Within HSE06 hybrid DFT, MgV2O4 (P1) is found to have a computed bandgap of 2.32 eV.
CaNbVO6 (P1, no. 1) was studied in r2SCAN meta-GGA, where its computed bandgap equals 2.86 eV.
Within r2SCAN+rVV10, MnGeSe4 (P2/m, no. 10) (remark: without LO-TO splitting) is found to have a maximum zone-center phonon frequency (no LO-TO splitting) of 297 1/cm.
Within r2SCAN+rVV10, Na3ScPu2Se6 (C2/m, no. 12) is found to have an electron effective mass me* at 2° from a of 11 m_0 and an electron mass parallel to the b-axis of 16 m_0.
Within HSE06 with spin–orbit coupling, holes in C12H2AgBr2N4 (P-1, no. 2) is found to have a thermoelectric power (TEP) at 900 K with doping of 1e+18 per cubic centimetre of 54 uV/K, a thermoelectric power (TEP) at 900 K with doping of 1e+19 per cubic centimetre of 113 uV/K, a thermoelectric power (TEP) at 900 K with doping of 1e+20 per cubic centimetre of 265 uV/K and a thermoelectric power (TEP) at 900 K with doping of 1e+21 per cubic centimetre of 87 uV/K.
Within GGA-PBEsol, FeCd2Ag (P4/mmm, no. 123) ((001)-plane biaxial strain: +2%) is found to have a cell volume per atom of 16.8 A^3/atom.
MnRhAs (P-62m, no. 189) was studied in r2SCAN meta-GGA, where its Δa/a (%) per 1% ΔV/V equals 0.29 and its axial strain εc (%) at a volume strain of 1% equals 0.41.
Hg2CdTe3 (Imm2, no. 44) was studied in B1WC, where its computed bandgap equals 0.30 eV.
Pt3BiSb2 (Cmcm, no. 63) was studied in HSE06 hybrid DFT, where its D(E) averaged from about 0.4 eV below to about 0.4 eV above EF equals 0.380 states/eV per atom.
YPTeSe3 (P-1) was studied in r2SCAN+rVV10, where its electron mass in a direction 18° away from the perpendicular to the b–c plane equals 0.63 m_0, its me* (11° from [011]) equals 0.91 m_0 and its me* (17° from [1−11]) equals 1.3 m_0.
Within r2SCAN meta-GGA, ordered AlP0.2Sb0.8 (Imm2, no. 44) is found to have a cell volume per atom of 27.4 A^3/atom.
Sc4NiRu2Zn (R-3m, no. 166) was studied in r2SCAN meta-GGA, where its scandium 3d density of states at the Fermi energy per eV per scandium atom equals 0.50, its nickel 3d density of states at the Fermi energy per eV per nickel atom equals 0.29, its ruthenium 4d density of states at the Fermi energy per eV per ruthenium atom equals 0.35 and its zinc 3d density of states at the Fermi energy per eV per zinc atom equals 0.021.
Co2Pd2Pt3 (C2/m, no. 12) was studied in r2SCAN meta-GGA, where its Co magnetic moment equals 2.28 μ_B and its Pd magnetic moment equals 0.24 μ_B.
a (111)-oriented Tm2O3 surface (Ia-3, no. 206) (terminated by 3 O over 3 O and 3 O, from the bulk band edges) was studied in r2SCAN meta-GGA (remark: 4f levels left out), where its surface ionisation energy equals 6.40 eV.
Within HSE06 hybrid DFT, Sr3Cu2Fe2O5Se2 (I4/mmm, no. 139) is found to have a computed Eg (direct) of 1.98 eV.
Within RPBE, the (10-10) surface of ErScBi2 (P-3m1) is found to have a RPBE adsorption energy of N of 0.18 eV.
Within r2SCAN meta-GGA, PdAuO2 (C2/m, no. 12) is found to have an elastic constant C46 of -1.3 GPa.
Within r2SCAN meta-GGA, Y6Pt13Ga4 (Im-3m, no. 229) is found to have a bulk modulus B of 158 GPa.
Within r2SCAN+SOC, IrSbP (P21/c, no. 14) ((001)-plane biaxial strain: -3%) is found to have an energy difference ΔE with respect to the unstrained lattice of 42.79 meV atom⁻¹ and an average of the two in-plane principal stresses (tension taken as positive) of -12.79 GPa.
Within PET-MAD-S 1.6 (machine-learned potential), WIn2SbO8 (Cmmm, no. 65) is found to have a cell volume per atom of 12.3 A^3/atom.
Within r2SCAN meta-GGA, a neutral Y vacancy defect (Vac_Y) in YNi2B2C (I4/mmm, no. 139) (in the yttrium-rich limit) is found to have a formation energy without structural relaxation of 4.80 eV and a variation of the total magnetic moment of 0.0 μ_B.
Within HSE06 hybrid DFT, Mg6NiCoO8 (P4/mmm) is found to have a maximum absolute site-projected moment within Co spheres of 2.58 μ_B and a maximum absolute site-projected moment within Ni spheres of 1.67 μ_B.
Within r2SCAN meta-GGA, Mg6Ir2O9 (P-31m, no. 162) is found to have a G of 102 GPa and a modulus of elasticity of 256 GPa.
Within r2SCAN with HSE06 band edges, a Cr dopant on a Sn site (Cr_Sn) in Mg2SnS4 (Pnma, no. 62) (at the chemical potential limit most favorable to the defect) is found to have an energy of formation for net charge +2 with the electron chemical potential at the VBM of 0.10 eV, an energy of formation for net charge +1 with the electron chemical potential at the VBM of 0.59 eV, an energy of formation for net charge 0 with the electron chemical potential at the VBM of 1.28 eV, an energy of formation for net charge -1 with the electron chemical potential at the VBM of 3.29 eV, an energy of formation for net charge -2 with the electron chemical potential at the VBM of 6.42 eV and an energy of formation for net charge -3 with the electron chemical potential at the VBM of 9.67 eV.